First-principles data

When Sc3Rh4Al in R-3m is calculated with linear response in r²SCAN, the r2SCAN electron-phonon coupling constant λ including any spin-orbit correction is 0.07.